Computed values

[r2SCAN] Ca2Zn6Ge3 (No. 189): shear modulus = 43.5 GPa, Young's modulus of elasticity = 108 GPa, Poisson's ratio (μ) = 0.24, volumetric mass density = 5.59 g/cm^3, bulk modulus −V(∂P/∂V) = 67.8 GPa, Ranganathan–Ostoja-Starzewski anisotropy index = 0.32
[r2SCAN] MgCrZn4 (F-43m): mean atomic volume = 15.2 A^3/atom
[HSE03] MgSO4 (I-4): calculated width of the largest electronic gap close to EF = 7.233 eV, calculated HOMO-LUMO energy gap ΔEHL = 7.233 eV
[r2SCAN] BaCu2Al2 (No. 139): ħω_p = 5.06 eV, square root of the mean-square Fermi velocity = 6.52 ×10⁵ m/s, resistivity–mean free path product (ρλ) = 13.7 ×10⁻¹⁶ Ω m², lowest plasma frequency ωp = 3.66 eV, maximum plasma energy ħω_p = 5.63 eV, ρλ product along the best axis = 11.4 ×10⁻¹⁶ Ω m²
[r2SCAN+rVV10] Ag3AsSe4 (No. 121): imaginary part of the interband dielectric function at 0.5 eV = 3.8, imaginary part of the interband dielectric function at 0.75 eV = 5.0, imaginary part of the interband dielectric function at 1 eV = 11, imaginary part of the interband dielectric function at 1.25 eV = 11, imaginary part of the interband dielectric function at 1.5 eV = 6.1, imaginary part of the interband dielectric function at 2 eV = 2.9
[r2SCAN] Tl2SnO3 (No. 62): nearest-neighbour bond length d(Sn–O) = 2.03 angstrom, nearest-neighbour bond length d(Tl–O) = 2.51 angstrom
[r2SCAN] Na5AgP2 (P63/mmc): 4d-projected electron count per Ag site in the occupied bands = 9.8, centre of gravity of the occupied Ag 4d states with respect to the top of the valence band = -4.73 eV, 3p-projected electron count per P site in the occupied bands = 4.6, centre of gravity of the occupied P 3p states with respect to the top of the valence band = -1.33 eV
[the study of doping limits (r2SCAN, against HSE06's band edges)] Sr3Rh(CN)3 (P63/m): upper limit of the Fermi level under n-type doping, measured down from the CBM = -0.078 eV, E_pin(p-type) − E_VBM = 0.32 eV